Calculations on ScNi2RhB (P4/mmm) with DFT (r2SCAN) yield a d ln μ/d ln V of the magnetic moment μ of 5.60 and a bulk modulus B of 187 GPa.
Calculations on Ca4Mn3Zn (Pmm2) with BEEF-vdW yield a N(E) within ~0.2 eV of EF of 1.011 states/eV per atom, a degree of spin polarisation around EF of -45.39 % and a max. atomic spin moment ms of 3.799 μ_B.
With DFT (r2SCAN), we obtain for the (151) surface of LaNiSn2 (Cmcm) (spin polarization neglected) a surface energy γ of 1.01 J/m2.
With DFT (r2SCAN), we obtain for AgZn2AlSe4 (I-4) a bulk modulus B of 63 GPa.
With r2SCAN+U+rVV10, we obtain for LiTl2MnCl6 (P-3m1) a V/N of 23.8 Å^3/atom.
Calculations on PtAl4Si (R-3m) with DFT (r2SCAN) yield a bulk modulus B of 107 GPa.
With DFT (r2SCAN), we obtain for YPd14In (P4/mmm) a ρλ product along the least favorable axis of 15.6 ×10⁻¹⁶ Ω m².
Calculations on CoNi (P-6m2) with DFT (r2SCAN) yield an unscreened intraband plasma energy of 7.15 eV, a minimum unscreened plasma energy over polarizations of 6.74 eV, a quasi-static Q_LSPR (−ε1/ε2) at 633 nm of 0.21, a fraction of incident sunlight absorbed by an opaque specimen of 29 %, a visible light transmission (VLT) through a 10 nm film of 13 % and a hyperbolic window width of 0.00 eV.
With DFT (r2SCAN), we obtain for the (20-21) surface of V3WN4 (P-6m2) a surface energy γ of 2.95 J/m2.
With DFT (r2SCAN), we obtain for Cd4Be3Si3O12Se (P-43n) a ∂Eg/∂p of 38.5 meV/GPa, a computed change in band gap per unit volumetric strain of -4.71 eV, a computed volume deformation potential of the minimum direct band gap of -5.18 eV and a bulk modulus B of 123 GPa.
With DFT-PBEsol, we obtain for MgV2S4 (Fd-3m) a total magnetic moment per atom of 0.57 μB per atom.
With r2SCAN+rVV10 with HSE06 band edges, we obtain for a Te_{Cd} center in CdZn2Te3 (Cc) an unpaired-electron count n_unp at a net charge of +2 of 0.00, an unpaired-electron count n_unp at a net charge of +1 of 1, an unpaired-electron count n_unp at a net charge of 0 of 0.00, an unpaired-electron count n_unp at a net charge of -1 of 1 and an unpaired-electron count n_unp at a net charge of -2 of 0.00.
Calculations on ordered LiIn0.5Ga0.5S1.5Se0.5 (P1) with DFT (LDA) yield a V/N of 21.2 Å^3/atom.
With DFT (r2SCAN), we obtain for the (112) surface of CoBe3 (I4/mmm) a work function Φ of 5.14 eV.
Calculations on LiIn(CN2)2 (Pbcn) with DFT (r2SCAN) yield an electron effective mass of 1.20 m_e.
With r2SCAN+rVV10, we obtain for amorphous Zr36Hf35La29 oxide (remark: a learned potential made the glass) a mean Z*_Hf of 4.88 e, a mean Z*_La of 4.22 e, a mean Z*_O of -2.56 e and a mean Z*_Zr of 5.02 e.
With DFT (r2SCAN), we obtain for Sr2Zn3In (Cm) a ρλ product along the least favorable axis of 34.6 ×10⁻¹⁶ Ω m².
With DFT (r2SCAN), we obtain for Co3Ir2 (P2/c) a Drude plasma frequency of 2.46 eV, a square root of the mean-square Fermi velocity of 1.83 ×10⁵ m/s, a ρ0λ product of 17.1 ×10⁻¹⁶ Ω m², a minimum unscreened plasma frequency of 2.23 eV, an ωp,max of 2.81 eV and a product of bulk resistivity and mean free path (ρ0λ) along the optimal axis of 14.7 ×10⁻¹⁶ Ω m².
With DFT (r2SCAN), we obtain for the (131) surface of Sm2Pd5Cu5 (Cmmm) a surface energy γ of 1.48 J/m2.
With DD-r2SCANH with spin-orbit coupling, we obtain for AgCuGa2Te2Se2 (C2) an energy by which the lowest direct gap exceeds the band gap with the DD-r2SCANH functional of 0.00 eV.
Calculations on RuAl2 (I4/mmm) (-2% uniaxial deformation along [110]) with PET-OMAD-S+D3(BJ) (machine-learned potential) yield a V/N of 13.1 Å^3/atom.
With r2SCAN shifted to the HSE06 gap, we obtain for SrTbCuS3 (Cmcm) a long-wavelength index of refraction of 2.42, an ε_inf of 5.85, a n at 589 nm of 2.56, a zero-frequency electronic birefringence Δn(0) of 0.085, a Δn at 589 nm of 0.095 and a direct-transition absorption onset at α = 1 × 10⁴ cm⁻¹ of 2.87 eV.
With LAK, we obtain for Al6AsP5 (Cm) (+2% uniaxial deformation along [001]) an electron effective mass of 0.35 m_e.
With hybrid DFT (HSE06), we obtain for the interface of Mo(110) on 4H-SiC(0001) (remark: the cell has a built-in field; an idealized interface; the same calculation in r2SCAN failed its lab check on Si and Ge) an electron Schottky barrier height of 1.95 eV and a Schottky barrier height for holes of 1.19 eV.
Calculations on GdRbO2 (R-3m) with DFT (r2SCAN) yield a lowest zone-centre optic mode frequency (negative when imaginary) of -78.19 cm-1.
Calculations on Y6Sb2As3Te (C2/m) with r2SCAN+rVV10 yield a 11 component of the elastic stiffness tensor in Voigt notation of 172 GPa, a 12 component of the elastic stiffness tensor in Voigt notation of 25.1 GPa, a 13 component of the elastic stiffness tensor in Voigt notation of 28.8 GPa, a 22 component of the elastic stiffness tensor in Voigt notation of 138 GPa, a 23 component of the elastic stiffness tensor in Voigt notation of 63.0 GPa and a 33 component of the elastic stiffness tensor in Voigt notation of 134 GPa.
Calculations on Sc5Ir2Ga5 (Immm) with DFT (r2SCAN) yield an unscreened intraband plasma energy of 2.35 eV, a minimum unscreened plasma energy over polarizations of 2.10 eV, a lowest volume plasmon energy Ep of 14.58 eV, a fraction of incident sunlight absorbed by an opaque specimen of 47 %, a visible light transmission (VLT) through a 10 nm film of 24 % and a hyperbolic window width of 0.00 eV.
Calculations on Fr2MnTe2S6 (P-3c1) with r2SCAN+rVV10 yield a V/N of 30.9 Å^3/atom.
With r2SCAN+U+rVV10, we obtain for TlAgCo2Br6 (C2/c) an average QTAIM charge of Tl of 0.70 e, an average QTAIM charge of Ag of 0.55 e, an average QTAIM charge of Co of 1.09 e and an average QTAIM charge of Br of -0.57 e.
With DFT (r2SCAN), we obtain for Sc2RhPt (P4/mmm) a reflectance at 450 nm of 26 %, a reflectance at 550 nm of 45 %, a reflectance at 633 nm of 62 % and a reflectance at 650 nm of 63 %.
With DFT (r2SCAN), we obtain for MgPtCm2O6 (P21/c) an electron effective mass along the b axis of 1.8 m_e, an electron effective mass at 14° from c* of 3.1 m_e and an electron effective mass at 14° from the a axis of 3.8 m_e.
With r2SCAN+rVV10, we obtain for Na2Pa2PuSe6 (C2/m) a computed bandgap energy of 0.00 eV.